HgMg3S4 (space group P-43m, No. 215), interstitial Be by r²SCAN, against HSE06's band edges => depth ΔE of the deepest defect level from the closer of Ec and Ev 0.57 eV
24R-SiC (space group R3m), Mg on Si's site by r²SCAN, against HSE06's band edges => depth ΔE of the deepest defect level from the closer of Ec and Ev 1.20 eV